Within SevenNet-0 (machine-learned potential), TiMoCu4Ag2 [P-4m2] is found to have a conventional cell volume of 116.1 Å³ and a number of formula units Z of 1.
Within PET-OMat-S (machine-learned potential), anticotunnite Mg2Si is found to have a conventional cell volume (12 atoms) of 237.2 Å³.
Y2W2O9 [Pbcn] was studied in r2SCAN, where its conventional cell volume (52 atoms) equals 676.0 Å³.
NiAl2ZrN4 [Pmm2] was studied in r2SCAN, where its conventional cell volume equals 190.4 Å³ and its number of atoms in the cell equals 16.
CdZn6O7 [C2/m] was studied in PBE, where its conventional cell volume equals 298.6 Å³ and its number of formula units Z equals 2.
Within revTPSS, cubic SrVO3 [Pm-3m] (remark: doubtful) is found to have a conventional cell volume of 57.00 Å³, a number of atoms in the cell of 5 and a volume per atom of 11.40 Å³.
CdCoNiIn [F-43m] was studied in PBEsol (remark: not the ground state), where its conventional cell volume equals 233.0 Å³, its number of formula units Z equals 4 and its volume per atom equals 14.56 Å³.
Within SevenNet-0 (machine-learned potential), Ta5ZrC3Si3 [Cm] is found to have a conventional cell volume (24 atoms) of 345.1 Å³.